Calculated properties

According to DFT-r2SCAN, O6 Rb1 Sb1 U1 (Imma, No. 74) has a mean Bader basin volume (Rb) of 30.9 Å³, a mean Bader basin volume (U) of 14.2 Å³, a mean Bader basin volume (Sb) of 8.9 Å³ and a mean Bader basin volume (O) of 16.4 Å³.
At the r²SCAN and r²SCAN+rVV10 level, Ge1 In2 S1 (I-42d, No. 122) shows an electronic permittivity of 11.9, an ionic permittivity of 4.87, a refractive index of 3.45, a birefringence of 0.241, a reflectance below the gap of 0.304 and an electronic polarisability of 20.5 Å³ per formula unit.